| Crystal | Symmetry | Theory | Real dielectric function ε1(633 nm) | Im(ε) at 633 nm |
|---|---|---|---|---|
| Zr2Ni12P7 (zirconium nickel phosphide) | P-6, #174 | r2SCAN | 1.7 | 15 |
| YAgZn10 intermetallic | Pmmm, #47 | r2SCAN | -2.0 | 28 |
| CrRh intermetallic | Pmma, #51 | r2SCAN | -7.1 | 29 |
| CaPt4Ga2Al | R-3m | r2SCAN | -7.2 | 15 |
| NbRh2Au intermetallic | P4/mmm, #123 | r2SCAN | 13 | 48 |
| Ta2Al5Ge5 | Cmcm | r2SCAN | 13 | 25 |
| Mg4Ir7As6 (magnesium iridium arsenide) | Im-3m, #229 | r2SCAN | 13 | 22 |
| ScRuCu4 intermetallic | F-43m, #216 | r2SCAN | 0.85 | 32 |
| BaMgGa | Pnma | r2SCAN | 0.93 | 19 |
| Y5ZnTe4 (yttrium zinc telluride) | I4/m, #87 | r2SCAN+rVV10 | 1.9 | 8.1 |
| Li2Ba3PaO6 (lithium barium protactinium oxide) | P-3m1, #164 | r2SCAN | 3.2 | 0.18 |
| TlMnSe2 | R-3m | r2SCAN | 3.4 | 7.5 |
| VWRh2 intermetallic | P4/mmm, #123 | r2SCAN | 4.8 | 46 |
| SrNi3Sn2 | P63/mmc | r2SCAN | -1.6 | 10 |
| MgHfAuZn | F-43m | r2SCAN | -4.6 | 13 |
| La2ZrPt3Ge4 (lanthanum zirconium platinum germanide) | P-4m2, #115 | r2SCAN | 0.92 | 20 |
| Ag6Zn intermetallic | R-3m, #166 | r2SCAN | -19 | 1.8 |
| Cu3Sb2 (copper antimonide) | Ibam, #72 | r2SCAN | -10 | 15 |
| Pt5Au3 intermetallic | Cmmm, #65 | r2SCAN | -16 | 20 |
| Ba4Bi3 | I-43d | r2SCAN+rVV10 | 13 | 8.7 |
| SrFeSn3 | I4mm | r2SCAN | 1.1 | 24 |
| MnSnSb (manganese tin antimonide) | Fmmm, #69 | r2SCAN | -12 | 32 |
| SrSc2Zn9 intermetallic | R-3m, #166 | r2SCAN | -4.3 | 9.3 |
| Mg2Ir5GeB2 | P4/mbm, #127 | r2SCAN | 8.8 | 15 |